Compound & Space group & Case & Theory & Remark & Result \\
\hline
GaAs(110) [F-43m]/LaP(100) [Fm-3m] stack & - & - & r2SCAN+rVV10 & - & interface separation energy 0.632 J m⁻²; closest atomic contact across the interface 2.38 Å; interface dipole Δ 0.785 eV \\
Ba3Pb2BiO9 & P-1, No. 2 & - & DFT-r2SCAN & - & average QTAIM charge of Ba 1.60 e; average QTAIM charge of Pb 2.03 e; average QTAIM charge of Bi 2.38 e; average QTAIM charge of O -1.25 e \\
Mg4Se3S & Pm-3m, No. 221 & conduction electrons & HSE06 + spin-orbit coupling & - & max. power factor/τ (T = 300 K) 4.8 ×10¹⁰ W/(m K² s); max. power factor/τ (T = 600 K) 16 ×10¹⁰ W/(m K² s); max. power factor/τ (T = 900 K) 32 ×10¹⁰ W/(m K² s) \\
Ba2SeH2 & P-3m1 & - & MACE-MPA-0 (machine-learned potential) & - & frequency of the lowest Γ-point optical mode (negative values denote imaginary frequencies) 70.07 cm⁻¹ \\
MgCd3Pd6Si2 & R3m, No. 160 & - & DFT-PBEsol & - & average volume per atom 16.0 A^3/atom \\
Ce2WMoN6 & P21/c, No. 14 & - & DFT-r2SCAN & - & bare conduction-electron plasma energy Ep 2.80 eV; minimum Drude plasma frequency over polarization directions 2.61 eV; energy of the lowest-lying plasmon 13.73 eV; solar absorptance at zero transmittance 55 %; T_lum (film thickness 10 nm) 31 %; hyperbolic bandwidth 0.00 eV \\
YVS3 & Pnma, No. 62 & T/K = 600 & DFT-r2SCAN & - & lattice contribution to the thermal conductivity along a within one grain of size 100 nm 1.5 W m⁻¹ K⁻¹; intragranular κ_lat along the b axis (grain size 100 nm) 1.3 W m⁻¹ K⁻¹; κL along c in a single 100 nm grain 1.1 W m⁻¹ K⁻¹ \\
Na5Nd4Si4O16F & I-4, No. 82 & F antisite on the O site, at (0.2, 0.77, 0.05), Wyckoff 8g, synthesis conditions most conducive to this defect & r2SCAN with HSE06 band edges & - & defect formation energy with EF halfway between the VBM and CBM -0.05 eV \\
LaMg3(100) [Fm-3m]/ScS(100) [Fm-3m] stack & - & - & r2SCAN+rVV10 & - & interface separation energy 1.33 J m⁻²; closest atomic contact across the interface 2.71 Å; CPD 0.41 eV \\
RbMn3AlO8 & Cm, No. 8 & - & DFT-HSE06 & - & magnitude of the largest Mn magnetic moment within atomic spheres 2.63 μ_B \\
Sr2OsH6 & Fm-3m, No. 225 & T/K = 300 & DFT-r2SCAN & - & thermal-conductivity-weighted median phonon group velocity 2.2 km/s \\
Ti5Sb3N & P63/mcm, No. 193 & - & DFT-r2SCAN & - & magnitude of e²qQ/h at the N site 0.223 MHz; highest N NQR frequency 0.167 MHz \\
Ni2ZnAl & Fm-3m, No. 225 & - & DFT-r2SCAN & - & spectral position of the reflectivity minimum 400 nm; reflectivity at the dip wavelength 24 % \\
SrCaAuZn & Amm2, No. 38 & - & PET-OMAD-S (machine-learned potential) & - & frequency of the lowest Γ-point optical mode (negative values denote imaginary frequencies) 79.16 cm⁻¹ \\
SiTe & Cmc21, No. 36 & - & r2SCAN and r2SCAN+rVV10 & signs depend on the cell's orientation & r33 Pockels coefficient 28.6 pm/V; r23 Pockels coefficient 8.99 pm/V; r42 Pockels coefficient 4.55 pm/V; r51 Pockels coefficient 1.24 pm/V; r13 Pockels coefficient 0.37 pm/V \\
Nb2WMn & Fm-3m & - & DFT-r2SCAN & - & Fermi-level DOS including spin-orbit effects 0.62 per eV per atom; atomisation energy per atom including spin-orbit effects 5.82 eV atom⁻¹ \\
FeSi-type RuSi & P213, No. 198 & - & r2SCAN + spin-orbit coupling & The undoped crystal's own electrons and holes change the coefficient by 10 μV/K or more up to 10¹⁹ per cm³ at 300 K, up to 10²¹ at 600 K and up to 10²¹ at 900 K, and the second set's often at heavier doping and lower temperature too. Those values, of which some even have their sign reversed, hang on the gap, and on giving electrons and holes the same relaxation time. HSE06 gives these bands a gap of 0.64 eV & S (undoped, τ ∝ 1/DOS, 300 K) 186 μV/K; S (undoped, τ ∝ 1/DOS, 600 K) 68 μV/K; S (undoped, τ ∝ 1/DOS, 900 K) 57 μV/K \\
OsBeSi & I4mm, No. 107 & - & DFT-r2SCAN & - & calculated minimum direct band gap 1.71 eV \\
InS & P63/mmc, No. 194 & - & r2SCAN+rVV10 & - & B/G 1.85; longitudinal wave velocity 3.44 km/s; transverse acoustic velocity 1.93 km/s; mean sound velocity vm 2.15 km/s; TD 215 K; lower limit of lattice thermal conductivity 0.46 W m⁻¹ K⁻¹ \\
Li2Sr2Ge3 & Cmcm, No. 63 & - & DFT-r2SCAN & - & (ρλ)_max (worst transport axis) 61.2 ×10⁻¹⁶ Ω m² \\
Mg3[BPO4(OH)3]2·6H2O & P-1, No. 2 & - & GW (G0W0 from r2SCAN) & - & calculated minimum direct band gap 9.20 eV; Z(VBM) 0.82; spectral weight of the quasiparticle peak at the CBM 0.88 \\
Pd2ZnSi2 & C2/m, No. 12 & - & DFT-r2SCAN & - & magnitude of e²qQ/h at the Zn site 29.6 MHz; highest Zn NQR frequency 8.72 MHz; electric field gradient Vzz at Si 2.29 ×10²¹ V/m²; EFG asymmetry parameter η at the Si site 0.52 \\
Ba5Ca3Te8 & R-3m & - & r2SCAN+rVV10 & - & average volume per atom 38.9 A^3/atom \\
La2Au4Sn3Ge & P-4m2 & - & DFT-r2SCAN & - & average QTAIM charge of La 1.62 e; average QTAIM charge of Au -1.04 e; average QTAIM charge of Sn 0.31 e; average QTAIM charge of Ge 0.01 e \\
Pb2MgO2Cl2 & C2/m, No. 12 & - & r2SCAN+rVV10 & - & hole DOS mass mdh 6.0 mₑ; effective density of states at the valence band edge at 300 K 3.7e+20 cm^-3; ΔE(VB1–VB2) 0.45 eV \\
La2AgGaS5 & Cmc21 & - & DFT-r2SCAN & signs depend on the cell's orientation & piezo coefficient d15 -1.7 pC/N; piezo coefficient d24 12.0 pC/N; piezo coefficient d31 -1.4 pC/N; piezo coefficient d32 8.9 pC/N; piezo coefficient d33 -4.4 pC/N \\
single-layer PbI2 supported on VSe2 & - & - & r2SCAN+rVV10 & - & unrelaxed work of adhesion 0.204 J m⁻²; interfacial spacing 3.582 Å; WF of the contact 5.235 eV; ΔE_vac on adding the sheet -0.116 eV \\
Nb3W5 & Im-3m & -2.4% biaxial strain in the (001) plane & MS-PBEl & - & density of electronic states g(E) within roughly 0.2 eV on either side of the Fermi level 0.453 states/eV per atom \\
Ag(100) [Fm-3m]/PtSi(011) [Pnma] stack, coincidence cell 4 & - & - & r2SCAN+rVV10 & - & interface separation energy 2.08 J m⁻²; closest atomic contact across the interface 2.45 Å; CPD -0.708 eV \\
La7Bi2SbN2 & I4/mmm & - & r2SCAN+rVV10 & - & magnitude of e²qQ/h at the Sb site 12.7 MHz; highest Sb NQR frequency 3.80 MHz; electric field gradient Vzz at N 0.14 ×10²¹ V/m²; EFG asymmetry parameter η at the N site 0.00; magnitude of e²qQ/h at the N site 0.069 MHz; highest N NQR frequency 0.052 MHz \\
ZrBe5(0001) surface & P6/mmm, No. 191 & terminated by 3 Be, with ZrBe2 beneath & DFT-r2SCAN & - & vacuum work function 4.71 eV \\
Tl2ZnI4 & P21, No. 4 & - & r2SCAN and r2SCAN+rVV10 & - & static εr 12.2 \\